compound  space group  functional  bandgap pressure coefficient α_P [meV/GPa]  calculated band-gap deformation potential dE_g/d ln V [eV]  calculated derivative of the smallest direct gap with respect to ln V [eV]  incompressibility K [GPa]
C14H18Cl2N6O6Pd  P-1  r²SCAN+rVV10  -87.3  1.15  1.21  13.2